DFT results

Cs2 I6 Pb1 Sn1 in P312, trigonal; hybrid DFT (HSE06); net magnetic moment μ 0.00 μ_B/atom
NaTiS2 in R-3m; DFT-PBEsol (remark: without LO-TO splitting); highest Γ-point phonon frequency 398 cm-1
Ir1 Na1 O3 in Pm-3m, cubic; DFT (r2SCAN); heat of formation -1.01 eV per atom
Ca1 Ga1 Ge1 in P6_3/mmc, hexagonal; DFT (r2SCAN); net magnetic moment μ 0.00 μ_B/atom
hexagonal close-packed Mg, at 1 GPa; DFT (LDA); lowest zone-center optical phonon frequency (negative if imaginary) 134.6 cm-1
Ca3 Sb2 in I-43d, cubic; DFT (r2SCAN); D_calc 3.67 g/cm^3; signed distance to the hull of all other phases (positive above) 146 meV/atom; cohesion energy 3.34 eV per atom
Fe1 Rb1 Te2 in I-4m2, tetragonal; r²SCAN linear response, mean field; T_N^MFA (linear response) 1028 K
Au2 Hg1 In3 Y3 in P-62m, hexagonal; DFT (r2SCAN); D_calc 9.48 g/cm^3; cohesion energy 3.74 eV per atom; electronic DOS g(EF) 0.27 per eV per atom
rocksalt SrS, at 2 GPa; PBEsol on HSE06 bands + spin-orbit coupling; mean mobility of electrons over crystal directions at 300 K 63.99 cm²/Vs
Ca2As in I4/mmm; r²SCAN+rVV10; D_calc 3.19 g/cm^3; cohesion energy 3.63 eV per atom; electronic DOS g(EF) 0.202 per eV per atom
Li6 Rh2 Sn1 in P6/mmm, hexagonal; DFT (r2SCAN); V/N 14.5 Å^3/atom
Ba2 Cd1 Pt2 in Immm, orthorhombic; DFT-PBE; D_calc 9.24 g/cm^3; cohesion energy 3.77 eV per atom; electronic DOS g(EF) 0.68 per eV per atom
C2 Nb1 Sc2 in P3m1, trigonal; r²SCAN+rVV10; D_calc 4.72 g/cm^3; cohesion energy 6.82 eV per atom; electronic DOS g(EF) 0.35 per eV per atom
Ga3 O6 Sc1 in R3, rhombohedral; MACE-MPA-0 (machine-learned potential); second-order elastic constant C44 66.56 GPa; Poisson's ratio (Hill) 0.319; polycrystalline longitudinal elastic wave velocity vl 7.113 km/s; transverse elastic wave velocity in the polycrystal 3.669 km/s; Debye temperature from elastic constants 558.9 K
Co2 Li1 Na1 S4 in P-3m1, trigonal; r²SCANh; calculated electronic band gap 1.88 eV
Ba1 La2 O4 in Cmcm, orthorhombic; DFT (r2SCAN); shear elastic modulus 35 GPa; E 95 GPa
B1 F6 Lu1 in P-4m2, tetragonal; DFT (r2SCAN); net magnetic moment μ 0.00 μ_B/atom
La4PoO4Se in P4/mmm; DFT (r2SCAN); D_calc 6.87 g/cm^3; signed distance to the hull of all other phases (positive above) 9 meV/atom; cohesion energy 6.47 eV per atom
Cl3 Ge1 Rb1 in R3m, rhombohedral; r²SCAN+rVV10; heat of formation -1.53 eV per atom
2H-VS2 in P6_3/mmc, hexagonal; PBE+D3(BJ); V/N 16.5 Å^3/atom
K1 Mo3 Te3 in P6_3/m, hexagonal; a learned potential, quasi-harmonic to first order, on a structure that the potential relaxed and DFT didn't; mean linear thermal expansivity at 300 K calculated with a machine-learned force field (MLFF) 18.4 ×10⁻⁶ K⁻¹; Grüneisen parameter γ at 300 K (MLIP) 1.04; (∂P/∂T)_V at 300 K from a machine-learned interatomic potential 1.58 MPa/K; linear thermal expansion coefficient along the a axis at 300 K from a machine-learning potential 23.9 ×10⁻⁶ K⁻¹; MLIP-predicted axial thermal expansion coefficient αb at 300 K 23.9 ×10⁻⁶ K⁻¹; thermal expansion coefficient along the c axis at 300 K from a machine-learned potential 7.3 ×10⁻⁶ K⁻¹
Au3CuSn4 in C2/m, (100) surface, 5.4 Å film; PBEsol+D3(BJ); WF 4.16 eV
cubic perovskite BaZrO3; hybrid DFT (HSE06); calculated electronic band gap 4.69 eV; vs experiment: band gap = 5.3 eV (cubic perovskite)
hcp Au in P63/mmc, Pt substituting for Au, 1 in 36; vdW-DF-cx; density of electronic states g(E) within roughly 0.4 eV on either side of the Fermi level 0.279 states/eV per atom
CoMnO3 in R-3, start: HSE06; spin-polarised G₀W₀@HSE06 (with PBEsol+U's spin-orbit coupling added); fundamental gap from one-shot GW on top of HSE06 including spin–orbit effects 2.36 eV; splitting between majority- and minority-spin CBMs (HSE06-based G0W0, SOC included) 0.50 eV; HSE06+G0W0+SOC energy of the lowest empty d level relative to the conduction band minimum 0.00 eV
K3 O8 V1 in I-42m, tetragonal; r²SCAN+rVV10; D_calc 2.96 g/cm^3; signed distance to the hull of all other phases (positive above) 140 meV/atom; cohesion energy 4.03 eV per atom
hexagonal NiSe (10-10) surface in P6_3/mmc, hexagonal, film thickness 6.3 Å; DFT-PBEsol; density of electronic states g(E) within roughly 0.2 eV on either side of the Fermi level 0.676 states/eV per atom
ordered Al0.25In0.75N in Cm, monoclinic; DFT-PBE; mixing energy relative to InN and AlN in the P63mc structure 68.50 meV/atom
P1 Sn1 Sr1 in P4/nmm, tetragonal; DFT (r2SCAN); D_calc 4.58 g/cm^3; signed distance to the hull of all other phases (positive above) -27 meV/atom; electronic DOS g(EF) 0.28 per eV per atom
Hg1 N2 Sr2 in I4/mmm, tetragonal; PET-OMAD-S (machine-learned potential); V/N 19.7 Å^3/atom
Ag2 Cl1 In1 S2 in Cmc2_1, orthorhombic; r²SCAN+rVV10; V/N 24.1 Å^3/atom
CdS in P63/mmc; PBE+D3(BJ); transverse elastic wave velocity in the polycrystal 1.614 km/s; Debye temperature from elastic constants 198.6 K; vs experiment: CdS (P63mc): transverse speed of sound = 1.8 km/s (300 K), Debye temperature = 215 K (from elastic constants, low-temperature limit, T = 0)